DFT results

compound & symmetry & method & remark & result \\
\hline
Li$_{2}$HgSiSe$_{4}$ & I$\bar{4}$2m & PET-OMAD-S (machine-learned potential) & - & unit-cell volume (Z = 2) 376.2 Å³ \\
Ti2Ta3SiC4 & P63/mmc & DFT-PBE & - & unit-cell volume 239.6 Å³; number of atoms in the cell 20 \\
Ge$_{2}$STe & R3m & PET-OMat-S (machine-learned potential) & - & cell volume V (hexagonal axes) 295.7 Å³; number of formula units Z 3 \\
Zr$_{2}$GeTe$_{2}$ & R$\bar{3}$m & DFT-PBE & - & conventional cell volume (hexagonal axes, Z = 3) 400.5 Å³; volume per atom 26.70 Å³ \\
SrZnOTe & Cmc2$_{1}$ & DFT (r2SCAN) & - & volume of the conventional unit cell (Z = 4) 379.7 Å³; volume per atom 23.73 Å³ \\
Pb$_{2}$SnS$_{2}$Se & Cm & PET-OMat-S (machine-learned potential) & doubtful & unit-cell volume 328.3 Å³; number of formula units Z 2 \\
Sc$_{2}$Zr$_{4}$O$_{2}$Se$_{9}$ & C2/m & r²SCAN+rVV10 & - & unit cell volume (Z = 2) 793.9 Å³; volume per atom 23.35 Å³ \\
zinc-blende gallium antimonide & F$\bar{4}$3m & DFT (LDA) & - & volume of the conventional unit cell (Z = 4) 221.2 Å³; volume per atom 27.65 Å³ \\
cubic BaNbO$_{3}$ & - & PET-MAD-S 1.6 (machine-learned potential) & - & cell volume V (Z = 1) 69.03 Å³; volume per atom 13.81 Å³ \\
ZnCdGe$_{2}$P$_{2}$As$_{2}$ & C2 & CHGNet 0.3.0 (machine-learned potential) & - & cell volume 374.9 Å³; number of atoms in the cell 16 \\
zeta-Fe2N-type CV$_{2}$ & - & DFT-PBEsol & - & volume of the unit cell 127.6 Å³; number of formula units Z 4; volume per atom 10.63 Å³ \\
Sc$_{3}$Ga$_{2}$N$_{5}$ & C2/m & DFT-PBE & - & conventional cell volume 217.7 Å³; number of formula units Z 2; volume per atom 10.89 Å³ \\